ZrRuSi (space group P-62m), +4.5% uniaxial strain along [11-20]; LAK; refractive index at 193 nm 1.857; extinction coefficient at 193 nm 1.815